Computed values

1. rhombohedral InAl(BO<sub>3</sub>)<sub>2</sub> in R-3, conduction electrons: r2SCAN with spin–orbit coupling Seebeck coefficient (1e+18 cm⁻³ doping, 900 K) -582 μV/K, Seebeck coefficient (1e+19 cm⁻³ doping, 900 K) -384 μV/K, Seebeck coefficient (1e+20 cm⁻³ doping, 900 K) -196 μV/K, Seebeck coefficient (1e+21 cm⁻³ doping, 900 K) -63 μV/K
2. trigonal Ag<sub>2</sub>Sc<sub>2</sub>TiS<sub>6</sub> in P-31m, holes: HSE06 with spin–orbit coupling Seebeck coefficient (1e+18 cm⁻³ doping, 900 K) 691 μV/K, Seebeck coefficient (1e+19 cm⁻³ doping, 900 K) 501 μV/K, Seebeck coefficient (1e+20 cm⁻³ doping, 900 K) 310 μV/K, Seebeck coefficient (1e+21 cm⁻³ doping, 900 K) 139 μV/K
3. monoclinic Sb<sub>2</sub>AsS<sub>2</sub> in C2/m, holes: r2SCAN with spin–orbit coupling (remark: The undoped crystal's own electrons and holes change the coefficient by 10 μV/K or more up to 10¹⁸ per cm³ at 600 K and up to 10¹⁹ at 900 K, and the second set's often at heavier doping and lower temperature too. Those values, of which some even have their sign reversed, hang on the gap, and on giving electrons and holes the same relaxation time. r2SCAN usually makes a gap too narrow. HSE06 gives these bands a gap of 0.59 eV) Seebeck coefficient (1e+18 cm⁻³ doping, 900 K) -68 μV/K, Seebeck coefficient (1e+19 cm⁻³ doping, 900 K) 161 μV/K, Seebeck coefficient (1e+20 cm⁻³ doping, 900 K) 159 μV/K, Seebeck coefficient (1e+21 cm⁻³ doping, 900 K) 61 μV/K
4. Ca6Ge2O in Fm-3m, electrons: r2SCAN with spin–orbit coupling (remark: The undoped crystal's own electrons and holes change the coefficient by 10 μV/K or more up to 10¹⁸ per cm³ at 600 K and up to 10¹⁹ at 900 K, and the second set's often at heavier doping and lower temperature too. Those values hang on the gap, and on giving electrons and holes the same relaxation time. r2SCAN usually makes a gap too narrow. HSE06 gives these bands a gap of 0.79 eV) Seebeck coefficient (1e+18 cm⁻³ doping, 900 K) -267 μV/K, Seebeck coefficient (1e+19 cm⁻³ doping, 900 K) -274 μV/K, Seebeck coefficient (1e+20 cm⁻³ doping, 900 K) -167 μV/K, Seebeck coefficient (1e+21 cm⁻³ doping, 900 K) -96 μV/K
5. La2N2Se in C2/c, electrons: HSE06 with spin–orbit coupling Seebeck coefficient (1e+18 cm⁻³ doping, 900 K) -711 μV/K, Seebeck coefficient (1e+19 cm⁻³ doping, 900 K) -524 μV/K, Seebeck coefficient (1e+20 cm⁻³ doping, 900 K) -333 μV/K, Seebeck coefficient (1e+21 cm⁻³ doping, 900 K) -159 μV/K
6. tetragonal aluminium thiophosphate (AlPS<sub>4</sub>) in P-42c, holes: HSE06 with spin–orbit coupling Seebeck coefficient (1e+18 cm⁻³ doping, 900 K) 739 μV/K, Seebeck coefficient (1e+19 cm⁻³ doping, 900 K) 541 μV/K, Seebeck coefficient (1e+20 cm⁻³ doping, 900 K) 345 μV/K, Seebeck coefficient (1e+21 cm⁻³ doping, 900 K) 159 μV/K
7. tetradymite (Bi<sub>2</sub>Te<sub>2</sub>S) in R-3m, holes: HSE06 with spin–orbit coupling Seebeck coefficient (1e+20 cm⁻³ doping, 900 K) 237 μV/K, Seebeck coefficient (1e+21 cm⁻³ doping, 900 K) 112 μV/K
8. monoclinic AgHgSbSe<sub>2</sub> in P2<sub>1</sub>/m, holes: r2SCAN with spin–orbit coupling (remark: The undoped crystal's own electrons and holes change the coefficient by 10 μV/K or more up to 10¹⁸ per cm³ at 300 K, up to 10¹⁹ at 600 K and up to 10²⁰ at 900 K, and the second set's often at heavier doping and lower temperature too. Those values, of which some even have their sign reversed, hang on the gap, and on giving electrons and holes the same relaxation time. r2SCAN usually makes a gap too narrow. HSE06 gives these bands a gap of 0.33 eV) Seebeck coefficient (1e+18 cm⁻³ doping, 900 K) -69 μV/K, Seebeck coefficient (1e+19 cm⁻³ doping, 900 K) -33 μV/K, Seebeck coefficient (1e+20 cm⁻³ doping, 900 K) 171 μV/K, Seebeck coefficient (1e+21 cm⁻³ doping, 900 K) 125 μV/K
9. tetragonal ZrTi<sub>2</sub>Ni<sub>4</sub>Sb<sub>4</sub> in I-42m, conduction electrons: HSE06 with spin–orbit coupling Seebeck coefficient (1e+18 cm⁻³ doping, 900 K) -262 μV/K, Seebeck coefficient (1e+19 cm⁻³ doping, 900 K) -490 μV/K, Seebeck coefficient (1e+20 cm⁻³ doping, 900 K) -315 μV/K, Seebeck coefficient (1e+21 cm⁻³ doping, 900 K) -141 μV/K
10. cubic SrTiO3 in Pm-3m, holes: r2SCAN with spin–orbit coupling Seebeck coefficient (1e+18 cm⁻³ doping, 900 K) 845 μV/K, Seebeck coefficient (1e+19 cm⁻³ doping, 900 K) 647 μV/K, Seebeck coefficient (1e+20 cm⁻³ doping, 900 K) 449 μV/K, Seebeck coefficient (1e+21 cm⁻³ doping, 900 K) 252 μV/K
11. Bi2O2(SO3) in P1, holes: r2SCAN with spin–orbit coupling Seebeck coefficient (1e+18 cm⁻³ doping, 900 K) 678 μV/K, Seebeck coefficient (1e+19 cm⁻³ doping, 900 K) 480 μV/K, Seebeck coefficient (1e+20 cm⁻³ doping, 900 K) 286 μV/K, Seebeck coefficient (1e+21 cm⁻³ doping, 900 K) 122 μV/K
12. Cu2Nb8O21 in C2/m, electrons: HSE06 with spin–orbit coupling Seebeck coefficient (1e+18 cm⁻³ doping, 900 K) -749 μV/K, Seebeck coefficient (1e+19 cm⁻³ doping, 900 K) -550 μV/K, Seebeck coefficient (1e+20 cm⁻³ doping, 900 K) -352 μV/K, Seebeck coefficient (1e+21 cm⁻³ doping, 900 K) -154 μV/K